Computed values

B2 RuAl
functional: r2SCAN meta-GGA
unit cell volume (Z = 1): 26.52 Å³
volume per atom: 13.26 Å³

LiRh [P-6m2]
functional: HISS
conventional cell volume (2 atoms): 25.65 Å³